formula & space group & method & TCR at room temperature [% per K] & resistivity ρ at T = 77 K [μΩ·cm] & ρ$_{wire}$ (8 nm, 300 K, best of three axes) [μΩ·cm] & current-weighted electron mean free path at room temperature [nm] & τ$_{Drude}$ (300 K) [fs] & electronic thermal conductivity κ$_e$ at room temperature estimated using the Wiedemann-Franz law [W/(m·K)] \\
\hline
ThGeSe & I4/mmm & PBEsol with spin–orbit coupling & 0.34 & 7.2 & 53 & 12 & 8.6 & 21 \\
B2 ZrOs & - & PBEsol with spin–orbit coupling & 0.37 & 0.61 & 26 & 46 & 45 & 160 \\
B20 PtGa & - & PBEsol with spin–orbit coupling & 0.35 & 6.6 & 72 & 9.7 & 18 & 21 \\
DyAu2Si2 & I4/mmm & DFT-r2SCAN & 0.36 & 3.5 & 35 & 9.8 & 10 & 40 \\
YPtIn & P-62m & DFT-r2SCAN & 0.35 & 8.4 & 30 & 4.6 & 7.1 & 17 \\
Er$_2$Mg$_3$Ru & P4/mmm & DFT-r2SCAN & 0.36 & 1.5 & 22 & 18 & 21 & 77 \\
CaBe$_2$Ge$_2$ & P4/nmm & DFT-r2SCAN & 0.40 & 1.5 & 28 & 18 & 14 & 61 \\
TiGeSi & Cmcm & DFT-r2SCAN & 0.41 & 1.7 & 35 & 13 & 26 & 36 \\
MgPd$_2$Sb & Fm$\bar{3}$m & DFT-r2SCAN & 0.34 & 6.8 & 47 & 4.8 & 4.8 & 25 \\
alpha-PdBi$_2$ & C2/m & PBEsol with spin–orbit coupling & 0.34 & 10 & 48 & 5.1 & 8.0 & 17 \\
LaIr2 & Fd-3m & DFT-r2SCAN & 0.34 & 11 & 99 & 6.4 & 14 & 14 \\
YPt2B & P6222 & DFT-r2SCAN & 0.38 & 12 & 68 & 11 & 27 & 11 \\
Sr$_5$Zn$_3$ & P4/mmm & DFT-r2SCAN & 0.34 & 5.8 & 38 & 8.1 & 13 & 27 \\
Zr$_3$ZnN & Cmcm & DFT-r2SCAN & 0.37 & 8.3 & 36 & 3.4 & 7.9 & 13 \\